Computed values

formula & space group & method & unit cell volume [Å³] & number of atoms in the cell & volume per atom [Å³] \\
\hline
Ti$_2$KCP & P4mm & DFT-PBEsol & 107.4 & 5 & 21.47 \\